DFT results

Calculations on tetragonal CoPd2CuO [No. 123] with GGA-PBEsol (remark: doubtful: the cell and its end members may not have kept one structure) yield an enthalpy of mixing ΔH_mix from the Pm-3m end members Pd3CuO and Co3CuO of -31.17 meV/atom.